* LiTlNd₂Mo₄O₁₆ (C2/c), hydrogen at an interstitial site (Hᵢ): r²SCAN with HSE06 band edges number of singly occupied orbitals in the +1 charge state 0.00, number of singly occupied orbitals in the 0 charge state 1
* ordered Hf₀.₇₅Ti₀.₂₅O₂ (P-1), titanium interstitial (Tiᵢ): r²SCAN with HSE06 band edges (remark: further charges may be stable) number of singly occupied orbitals in the +4 charge state 0.00, number of singly occupied orbitals in the +3 charge state 1, number of singly occupied orbitals in the +2 charge state 0.00
* Sr₂Al₂O₅ (Ima2), chlorine-on-oxygen substitution (ClO), 8c (0.14, 0.05, 0.49): r²SCAN with HSE06 band edges number of singly occupied orbitals in the +1 charge state 0.00, number of singly occupied orbitals in the 0 charge state 1, number of singly occupied orbitals in the -1 charge state 0.00
* ordered ZnTe₀.₇₅Se₀.₂₅ (P-43m), tellurium interstitial (Teᵢ): r²SCAN+rVV10 with HSE06 band edges number of singly occupied orbitals in the +1 charge state 1, number of singly occupied orbitals in the 0 charge state 0.00
* MgSiP2 (Pna21), O on P's site, site 4a at 0.05 0.61 0.36: r²SCAN with HSE06 band edges number of singly occupied orbitals in the +1 charge state 0.00, number of singly occupied orbitals in the 0 charge state 1, number of singly occupied orbitals in the -1 charge state 0.00
* Sr₄RhTaO₈ (Cmmm), tantalum-on-rhodium antisite defect (TaRh): r²SCAN with HSE06 band edges (remark: further charges may be stable) number of singly occupied orbitals in the +2 charge state 0.00, number of singly occupied orbitals in the +1 charge state 1
* AgAlSiSe₄ (I-4), selenium-on-aluminum antisite defect (SeAl): r²SCAN+rVV10 with HSE06 band edges (remark: further charges may be stable) number of singly occupied orbitals in the +1 charge state 0.00, number of singly occupied orbitals in the 0 charge state 1, number of singly occupied orbitals in the -1 charge state 0.00, number of singly occupied orbitals in the -3 charge state 0.00
* α-La₂WO₆, nitrogen-on-oxygen substitution (NO), at (0, 0.45, 0.54), Wyckoff 2a: r²SCAN with HSE06 band edges number of singly occupied orbitals in the +3 charge state 0.00, number of singly occupied orbitals in the +2 charge state 1, number of singly occupied orbitals in the +1 charge state 0.00, number of singly occupied orbitals in the -1 charge state 0.00
* tetragonal Sr₂ZnMoO₆, molybdenum vacancy (VMo): r²SCAN with HSE06 band edges number of singly occupied orbitals in the +4 charge state 0.00, number of singly occupied orbitals in the +3 charge state 1, number of singly occupied orbitals in the +2 charge state 0.00, number of singly occupied orbitals in the +1 charge state 1, number of singly occupied orbitals in the 0 charge state 0.00, number of singly occupied orbitals in the -2 charge state 0.00
* NaPbB₅O₉ (P2₁/c), lead-on-sodium antisite defect (PbNa): r²SCAN with HSE06 band edges (remark: further charges may be stable) number of singly occupied orbitals in the +1 charge state 0.00, number of singly occupied orbitals in the 0 charge state 1, number of singly occupied orbitals in the -1 charge state 0.00
* Ba₆SrZr(BO₃)₆ (R-3), lithium-on-strontium substitution (LiSr): r²SCAN with HSE06 band edges (remark: further charges may be stable) number of singly occupied orbitals in the 0 charge state 1, number of singly occupied orbitals in the -1 charge state 0.00
* MgBeSn₂P₄ (I-4), iron-on-tin substitution (FeSn), 2b position, fractional coordinates 0, 0, 0.5: r²SCAN with HSE06 band edges number of singly occupied orbitals in the +1 charge state 3, number of singly occupied orbitals in the -1 charge state 5, number of singly occupied orbitals in the -2 charge state 4